Calculated properties

compound; symmetry; system; functional; result
MgSiAsP; Cc; O-for-P substitution; HSE06 hybrid DFT; "E(0/1+) - E_VBM 1.10 eV; E_CBM - E(0/1+) 0.77 eV; E(1-/0) - E_VBM 1.35 eV; E_CBM - E(1-/0) 0.51 eV"
Ti8Fe6IrRh; I4/mmm; -; DFT-LDA; net magnetic moment μ 0.05 μB/atom
Ag2S2O7; P-1; -; r2SCAN meta-GGA; "mean force-constant self-term for Ag 42 N/m; mean force-constant self-term for S 1183 N/m; mean force-constant self-term for O 363 N/m"
LaMg9Ni3; C2/m; -; r2SCAN meta-GGA; "average Bader volume of La 27.2 Å3; average Bader volume of Mg 10.3 Å3; average Bader volume of Ni 44.1 Å3"